Calculated properties

With r²SCAN, we obtain for C on Al's site next to Mg on Al's site in alpha-Al2O3 in R-3c a (+3/+2) thermodynamic transition level above the valence band edge of -0.49 eV, a (+2/+1) thermodynamic transition level above the valence band edge of -0.04 eV, a (+1/0) thermodynamic transition level above the valence band edge of 0.33 eV, a (0/−1) thermodynamic transition level above the valence band edge of 4.25 eV and a (−1/−2) thermodynamic transition level above the valence band edge of 4.71 eV.
Calculations on the H interstitial in cubic Au3 Sb4 Y3 in I-43d, #220 with DD-RSH-CAM yield a (+1/0) thermodynamic transition level above the valence band edge of 0.77 eV and a (+1/0) thermodynamic transition level below the conduction band edge of 0.00 eV.